Computed values

Q: What does PET-OMAD-S (machine-learned potential) give for Ta<sub>3</sub>Nb<sub>4</sub> (No. 139) (remark: without LO-TO splitting)?
A: The highest zone-center phonon is 193 cm⁻¹.

Q: What does PET-MAD-S 1.6 (machine-learned potential) give for V2MoN3 (R32) (remark: without LO-TO splitting)?
A: The highest zone-center phonon is 625 cm⁻¹.

Q: What does DFT (PBEsol) give for SrZn2GeP (I4mm) (remark: without LO-TO splitting)?
A: The highest zone-center phonon is 273 cm⁻¹.

Task: estimate the DFT (r2SCAN) result for MgInGaO4 (R3m) (remark: without LO-TO splitting).
Answer: highest zone-center phonon 669 cm⁻¹

Task: estimate the MACE-MPA-0 (machine-learned potential) result for Li<sub>2</sub>Sr<sub>2</sub>PAs (No. 187) (remark: without LO-TO splitting).
Answer: highest zone-center phonon 357 cm⁻¹

Q: What does DFT (r2SCAN) give for Sr<sub>2</sub>Bi<sub>2</sub>O<sub>7</sub> (No. 74) (remark: without LO-TO splitting)?
A: The highest zone-center phonon is 681 cm⁻¹.

Q: What does PET-OMat-S (machine-learned potential) give for Ru<sub>5</sub>Ni<sub>2</sub>Si<sub>2</sub>Ge<sub>2</sub> (No. 156) (remark: without LO-TO splitting)?
A: The highest zone-center phonon is 335 cm⁻¹.

Task: estimate the DFT (r2SCAN) result for SrYAl<sub>4</sub> (No. 119) (remark: without LO-TO splitting).
Answer: highest zone-center phonon 395 cm⁻¹

Task: estimate the DFT (r2SCAN) result for BeHg<sub>3</sub>SeTe<sub>3</sub> (No. 38) (remark: without LO-TO splitting).
Answer: highest zone-center phonon 429 cm⁻¹

Task: estimate the DFT (PBEsol) result for BaCa<sub>2</sub>Mg<sub>2</sub>In<sub>2</sub> (No. 166) (remark: without LO-TO splitting).
Answer: highest zone-center phonon 228 cm⁻¹

Q: What does DFT (r2SCAN) give for Rb<sub>2</sub>MgH<sub>4</sub> (No. 139) (remark: without LO-TO splitting)?
A: The highest zone-center phonon is 1035 cm⁻¹.

Q: What does r2SCAN+U give for MnWO3 (R-3) (remark: without LO-TO splitting)?
A: The highest zone-center phonon is 677 cm⁻¹.

Q: What does PBEsol+U give for calcite-type VBO<sub>3</sub> (remark: without LO-TO splitting)?
A: The highest zone-center phonon is 1202 cm⁻¹.

Task: estimate the rVV10 result for C<sub>2</sub>H<sub>2</sub>O<sub>4</sub> (No. 14) (at 2 GPa) (remark: without LO-TO splitting).
Answer: highest zone-center phonon 2750 cm⁻¹

Q: What does r2SCAN+U give for Ba2InMoO6 (I4/mmm) (remark: without LO-TO splitting)?
A: The highest zone-center phonon is 799 cm⁻¹.

Task: estimate the r2SCAN+U result for MgCoF<sub>4</sub> (No. 109) (remark: without LO-TO splitting).
Answer: highest zone-center phonon 523 cm⁻¹